Computed values

Rb2Cd3ScF12 in R-3m by r2SCAN => states at the Fermi level 0.13 per eV per atom